[MS1] HfV2WN2 (space group P4mm), (110) facet, 4.3 Å slab: vacuum work function = 3.70 eV
[DFT (r2SCAN)] Fe10AlB3 (space group Fm-3m), (100) surface: vacuum work function = 4.41 eV
[DFT (r2SCAN)] Heusler Pd2ZrSn, (100) facet, terminated by a half layer of Pd, with ZrSn beneath: vacuum work function = 4.06 eV
[DFT-PBEsol] V3Zn (space group Pm-3n), (210) facet: vacuum work function = 4.31 eV
[r2SCAN+rVV10] K2MgCoH6 (space group P-3m1), (11-20) facet, 8.6 Å slab: vacuum work function = 2.56 eV
[DFT (r2SCAN)] LaPt3Al2 (space group P6/mmm), (0001) surface, ending in 3 Pt over LaAl2: vacuum work function = 4.69 eV
[DFT-PBEsol] V5Ga3 (space group I-4m2), (100) facet, 5.5 Å slab: vacuum work function = 4.61 eV
[DFT (r2SCAN)] ScFeC2 (space group P4/nmm), (001) facet, ScC-terminated, with C beneath: vacuum work function = 3.78 eV
[DFT (r2SCAN)] TiAl4C4 (space group P-3m1), (0001) surface: vacuum work function = 3.98 eV
[DFT (r2SCAN)] AgMn3Cr8S16 (space group R3m), (10-14) surface, ending in Mn (out of AgMn) over 4 S and 4 Cr: vacuum work function = 5.43 eV
[DFT (r2SCAN)] CaGa2 (space group P63/mmc), (10-10) surface, ending in half a plane of Ca over Ga: vacuum work function = 3.08 eV
[DFT (r2SCAN)] beta-Ti3Au, (100) facet, Ti-terminated, with Ti2Au beneath: vacuum work function = 3.46 eV
[DFT-PBEsol] NbPd8 (space group I4/mmm), (100) facet, 12.4 Å slab: vacuum work function = 4.86 eV
[HISS] NbMnFeAl (space group F-43m), (110) facet, 6.2 Å slab (remark: doubtful): vacuum work function = 4.52 eV
[DFT (r2SCAN)] ZrTa2B4 (space group Immm), (112) facet: vacuum work function = 4.19 eV
[r2SCAN+rVV10] YPd2Si (space group P63/mmc), (10-10) facet, 7.3 Å slab: vacuum work function = 3.67 eV